Computed values

[r2SCAN meta-GGA] K1 O3 Tl5 in #10: magnetic moment = 0.00 μB/formula unit
[r2SCAN+rVV10] calcite-type GaBO3: magnetic moment = 0.00 μB/formula unit
[r2SCAN+rVV10] Cd1 Ga2 S4 in #164: magnetic moment = 0.00 μB/formula unit
[PBE+U] Ag1 F4 Mn1 in #60 (remark: another spin order may be lower): magnetic moment = 4.00 μB/formula unit
[r2SCAN+U] γ-Ag2WO4 in Fd-3m: magnetic moment = 0.00 μB/formula unit
[r2SCAN+rVV10] Sb2 Y6 Zn1 in #189: magnetic moment = 6.08 μB/formula unit
[r2SCAN meta-GGA] Au1 Ta2 W1 in #67: magnetic moment = 0.00 μB/formula unit
[r2SCAN+rVV10] Sn3Se2S4 in C2/m: magnetic moment = 0.00 μB/formula unit
[vdW-DF3-opt2] H1 Hg2 O4 P1 in #5: magnetic moment = 0.00 μB/formula unit
[r2SCAN meta-GGA] Cd1 Sr1 Tl1 in #62: magnetic moment = 0.00 μB/formula unit
[r2SCAN meta-GGA] F6 Ni1 Ti1 in #148: magnetic moment = 0.00 μB/formula unit
[r2SCAN meta-GGA] B3 Bi1 Sc4 in #187: magnetic moment = 0.00 μB/formula unit